Simulation summary

CaSn₃Te₄ (calcium tin telluride) (Pm-3m) / SG4 (remark: doubtful) / ΔH_mix relative to SnTe (Fm-3m) and CaTe (Fm-3m) 15.30 meV atom⁻¹